Sc₁₂Co₆Bi (Im3̄, no. 204) / r²SCAN / plasma frequency 2.10 eV / rms Fermi velocity 2.91 ×10⁵ m/s / resistivity times mean free path 35.7 ×10⁻¹⁶ Ω m²
CuAu₃ (I4/mmm, no. 139) / r²SCAN / plasma frequency 7.90 eV / rms Fermi velocity 12.0 ×10⁵ m/s / resistivity times mean free path 9.89 ×10⁻¹⁶ Ω m² / lowest plasma frequency 7.46 eV / highest plasma frequency 8.71 eV / resistivity times mean free path along best axis 8.22 ×10⁻¹⁶ Ω m²
Y₄PdAg₂Al (R3̄m, no. 166) / r²SCAN / plasma frequency 3.86 eV / rms Fermi velocity 4.58 ×10⁵ m/s / resistivity times mean free path 15.7 ×10⁻¹⁶ Ω m² / lowest plasma frequency 3.54 eV / highest plasma frequency 4.02 eV / resistivity times mean free path along best axis 14.7 ×10⁻¹⁶ Ω m²
Mg₂RhPd (P4/mmm, no. 123) / r²SCAN / plasma frequency 5.73 eV / rms Fermi velocity 8.78 ×10⁵ m/s / resistivity times mean free path 13.7 ×10⁻¹⁶ Ω m² / lowest plasma frequency 5.43 eV / highest plasma frequency 5.87 eV / resistivity times mean free path along best axis 12.8 ×10⁻¹⁶ Ω m²